Q: What does r²SCAN with HSE06 band edges give for a vacancy on the Te sublattice in La2O2Te (#139) (remark: further charges may be stable)?
A: The transition level above valence band (+2/+1) is 1.62 eV, the transition level below conduction band (+2/+1) is 1.16 eV, the transition level above valence band (+1/0) is 2.17 eV and the transition level below conduction band (+1/0) is 0.61 eV.